Calculated properties

AlBP2 [Pm] | DFT-PBE | cell volume: 193.8 Å³ | number of atoms in the cell: 12 | volume per atom: 16.15 Å³
Sc2Fe3Ge [P63/mmc] | DFT-r2SCAN | cell volume (12 atoms): 179.4 Å³
BiIn<sub>3</sub>Te<sub>4</sub> [I4/mmm, No. 139] | r2SCAN+SOC | cell volume: 507.0 Å³ | number of formula units Z: 2
AsBiORa<sub>4</sub> [P4/nmm, No. 129] | DFT-r2SCAN | cell volume: 560.7 Å³ | number of atoms in the cell: 14
Zr9Ta3Pd32Al14 [R3m] | DFT-r2SCAN | cell volume (hexagonal axes): 2765 Å³ | number of formula units Z: 3 | volume per atom: 15.89 Å³
palladium ditelluride [Pa-3, No. 205] | MACE-MPA-0 (machine-learned potential) | cell volume (Z = 4): 300.8 Å³
KS<sub>3</sub>Tl [Cmc2<sub>1</sub>, No. 36] | r2SCAN+rVV10 | cell volume: 520.2 Å³ | number of atoms in the cell: 20
AuCs<sub>3</sub>H<sub>4</sub> [Imm2, No. 44] | r2SCAN+rVV10 | cell volume (Z = 2): 379.2 Å³
ScVC2 [R-3m] | PET-OMat-S (machine-learned potential) | cell volume (hexagonal axes): 126.6 Å³ | number of formula units Z: 3
InO<sub>3</sub>V [R-3, No. 148] | DFT-PBEsol | cell volume (hexagonal axes, 30 atoms): 339.2 Å³
Cs2Mg2Te3 [C2/m] | r2SCAN+rVV10 | cell volume: 560.7 Å³ | number of formula units Z: 2
Pd2PtGa2 [C2] | DFT-r2SCAN | cell volume: 311.1 Å³ | number of formula units Z: 4
C<sub>2</sub>HfV<sub>2</sub> [R-3m, No. 166] | optB88-vdW | cell volume (hexagonal axes, Z = 3): 174.3 Å³
C<sub>4</sub>N<sub>4</sub>PtZn [P4<sub>2</sub>/mcm, No. 132] | PET-OMAD-S+D3(BJ) (machine-learned potential) | cell volume (20 atoms): 372.6 Å³ | volume per atom: 18.63 Å³
Al<sub>2</sub>AuCdLi<sub>2</sub>NbPd<sub>2</sub>Ti<sub>2</sub> [Imm2, No. 44] | B3LYP | cell volume (22 atoms): 362.3 Å³
V5W3Pd4 [I4mm] | PET-OMat-S (machine-learned potential) | cell volume: 355.4 Å³ | number of atoms in the cell: 24